{"formula": "Hg2TiO4", "sg": "#70", "case": "(001) slab", "xc": "r2SCAN+rVV10", "surface semilocal ionisation energy [eV]": 6.84, "surface semilocal electron affinity [eV]": 4.57}
{"formula": "Ag2CdO4", "sg": "#88", "case": "(001) slab, against: water", "xc": "DFT (r2SCAN)", "surface semilocal ionisation energy [eV]": 6.39, "surface semilocal electron affinity [eV]": 5.28}